At the r2SCAN level, monoclinic Pd₂Pt₃Cu (C2/c, no. 15) shows a principal component of the electric field gradient at the palladium site of 1.42 ×10²¹ V/m², an EFG asymmetry parameter η at the Pd site of 0.65, an absolute value of eQV_zz/h at the palladium nucleus of 22.7 MHz, a maximum palladium nuclear quadrupole resonance (NQR) frequency of 6.36 MHz, a principal component of the electric field gradient at the copper site of 0.52 ×10²¹ V/m² and an EFG asymmetry parameter η at the Cu site of 0.88.
At the r2SCAN+rVV10 level, Fm-3m GeTe(100) on Fm-3m CaTe(100) shows an ideal work of separation (W_sep) of 0.39 J/m², a minimum distance across the interface d_min of 2.92 Å and a dipole-induced potential shift at the interface of 0.35 eV.
According to r2SCAN, Pd5Cu4Al (P4/mmm) has a L* of 83, a CIELAB a* (+ red, − green) of 1, a colour coordinate b* of 5 and a C*ab of 6.
At the r2SCAN+rVV10 with HSE06 band edges level, the KF(100) (Fm3̄m)/PbS(100) (Fm3̄m) heterojunction shows a VBO (KF − PbS) of -4.24 eV and a CBO (KF − PbS) of 3.71 eV.
At the r2SCAN level, Hf-site Mo (site 1 of 3) in rhombohedral Hf₃Ti₃VN₇ (R3m, no. 160) (x_Mo = 16.7%) shows an a of 3.071 Å, a length of lattice vector c of 52.37 Å, a mean distance between the dopant and its 6 nearest neighbours of 2.187 Å and a relative change in volume per atom of -1.126 %.
At the r2SCAN level, the (1 0 1) face of tetragonal Mg₄Pt₃Au (P4/mmm, no. 123) (terminated by half a layer of Pt, with Mg and Pt beneath) shows an outward displacement of the outermost Pt atoms relative to the slab centre of -0.15 Å.
According to r2SCAN, orthorhombic YMg₂Ir (Cmcm, no. 63) has a worst-axis resistivity scaling figure of merit ρ0 × λ of 23.0 ×10⁻¹⁶ Ω m².
At the r2SCAN level, chalcopyrite AgAlS2 (I-42d) shows an a of 5.730 Å, a length of lattice vector c of 10.35 Å, a ρ of 3.891 g/cm³, a mean nearest-neighbour (NN) spacing of 2.336 Å, a shortest Al–neighbor distance in the first coordination shell of 2.259 Å and a distance from aluminum to the furthest atom in its first coordination sphere of 2.259 Å. Experiment gives AgAlS2 (I-42d) a = 5.707, c = 10.28 Å (chalcopyrite, 298 K) and a density of 3.94 g/cm³ (chalcopyrite).
According to rSCAN, orthorhombic KCN (Pmmn, no. 59) has a calculated band gap Eg of 5.78 eV.
At the PBEsol level, hexagonal NaLuO₂ (P6₃/mmc, no. 194) (under 2 GPa) shows a volume of 12.9 Å³ per atom.
At the r2SCAN level, Y3MgPd2CuAl2 (Amm2) shows a free-carrier plasma frequency of 4.05 eV, an rms band velocity at the Fermi level of 4.59 ×10⁵ m/s, a product of electrical resistivity ρ and carrier mean free path λ of 14.7 ×10⁻¹⁶ Ω m², an ωp,min of 3.15 eV, a largest intraband plasma frequency of 5.32 eV and a resistivity × MFP along the best axis of 9.10 ×10⁻¹⁶ Ω m².
At the HSE06 level, the (1 0 0) face of tetragonal UNi₂P₂ (I4/mmm, no. 139) (7.4-Å-thick slab) shows a calculated band gap Eg of 0.00 eV.
At the r2SCAN+rVV10 level, orthorhombic AuScSnSe₃ (Pnma, no. 62) shows a volume of 24.5 Å³ per atom.
At the r2SCAN level, orthorhombic Mg₄N₂S (Cmcm, no. 63) shows a modulus of elasticity in shear of 60.4 GPa, a Young modulus of 152 GPa, a Poisson coefficient of 0.25, a ρ of 2.82 g/cm³, a bulk modulus under hydrostatic loading of 103 GPa and an A^U of 1.2.
At the the Boltzmann equation for a metal (r2SCAN, scaled by Ziman's formula, with PBEsol's spin-orbit correction) level, tetragonal Ta₂VRe₂ (P4/mmm, no. 123) shows a phonon-limited resistivity at 77 K from the Ziman formula (r2SCAN, including any spin-orbit correction) of 0.68 μΩ cm.
At the r2SCAN+rVV10 level, HgGe4I8 (C2/m) shows a mean Bader charge on mercury atoms of -0.02 e, a mean Bader charge on germanium atoms of 0.75 e and a mean Bader charge on iodine atoms of -0.37 e.
According to r2SCAN, tetragonal NiPd₉Sn₂ (P4/mmm, no. 123) has a volume dependence of the magnetic moment, ∂ln m/∂ln V of 0.56 and a bulk modulus under hydrostatic loading of 168 GPa.
At the r2SCAN+rVV10 level, orthorhombic HgSnS (Cmme, no. 67) shows a ρ of 7.80 g/cm³, a cohesive energy of 2.72 eV/atom and an electronic density of states at the Fermi level N(EF) of 0.13 per eV per atom.
At the HSE06 level, tetragonal Cu₂GaSbSe₄ (I4̄2m, no. 121) shows a calculated min. direct gap of 1.239 eV.
According to r2SCAN, cubic Zn₄P₆ON₁₂ (I4̄3m, no. 217) (remark: signs depend on the cell's orientation) has an electronic contribution to the electro-optic coefficient r41 of -0.68 pm/V.
According to r2SCAN with HSE06 band edges, O on P's site in Mg2SnGeP4 (I-4) has a number of unpaired electrons in the +1 charge state of 0.00, a number of unpaired electrons in the 0 charge state of 1 and a number of unpaired electrons in the -1 charge state of 0.00.
According to HSE06+BSE, BaBeGeO4 (Cm) (on the lattice of BaBeSiO4) has a binding energy of the first direct exciton of 0.657 eV and a refractive index n at 589 nm with electron-hole interaction of 1.849.
According to r2SCAN, zincblende BN has an average second-order on-site IFC of B atoms of 529 N/m and an average second-order on-site IFC of N atoms of 616 N/m.
At the r2SCAN level, orthorhombic Sr₂AuNpS₅ (Cmc2₁, no. 36) shows an occupied S 3p band centre relative to EF of -2.29 eV.
According to r2SCAN+rVV10, monoclinic C₁₁H₁₂ClN (P2₁, no. 4) has a hole effective mass along b of 2.3 m0, a mh* at 21° from [101] of 9.7 m0 and a mh* at 14° from [101̄] of 12 m0.
According to Meep, on r2SCAN with the gap of G0W0 from r2SCAN, rhombohedral CoAl₃O₆ (R3, no. 146) (gap: G0W0, wavelength: 193, period: 100, width: 30, height: 150) has a wire-grid polarisation extinction ratio for 193 nm light of 28.0 dB and a transmission of the wire grid at 193 nm of 31 %.
At the r2SCAN+rVV10 level, Na4Bi3MnSe8 (R-3m) shows a shortest Mn–Se bond length of 2.70 Å, a shortest Bi–Se bond length of 2.92 Å and a shortest Na–Se bond length of 2.95 Å.
According to r2SCAN+rVV10, monoclinic ReBrCl₃ (C2/m, no. 12) has a mean Bader charge on rhenium atoms of 1.58 e, a mean Bader charge on bromine atoms of -0.31 e and a mean Bader charge on chlorine atoms of -0.42 e.
According to r2SCAN + SOC, triclinic RbSb₂(PO₄)(SO₄)₂ (P1̄, no. 2) has a SOC-induced valence-band spin splitting of 0.00 meV, an α (VB spin splitting) of 0.00 eV Å, a conduction-electron spin splitting of 0.00 meV and a spin-splitting coefficient αCB of 0.00 eV Å.
At the r2SCAN+rVV10 level, monoclinic Y₃ScSb₄ (P2/c, no. 13) shows a free-carrier plasma frequency of 2.20 eV, an rms band velocity at the Fermi level of 6.63 ×10⁵ m/s, a product of electrical resistivity ρ and carrier mean free path λ of 69.7 ×10⁻¹⁶ Ω m², an ωp,min of 2.14 eV, a largest intraband plasma frequency of 2.31 eV and a resistivity × MFP along the best axis of 63.6 ×10⁻¹⁶ Ω m².
According to r2SCAN, tetragonal Ti₃VZn₂ (P4/mmm, no. 123) has a volume dependence of the magnetic moment, ∂ln m/∂ln V of 2.40 and a bulk modulus under hydrostatic loading of 119 GPa.
According to LDA, Co-site Ga (next to 4 Co, 4 Pd and 4 Pt) in tetragonal Co₄Pt₃Pd (P4/mmm, no. 123) (x_Ga = 25%) has an average DOS within approximately ±0.4 eV of the Fermi level of 1.088 states/eV per atom, a spin polarization ratio near the Fermi energy of -57.45 %, a M_tot per cell of 6.432 μB and a largest atomic spin magnetic moment of 1.795 μB.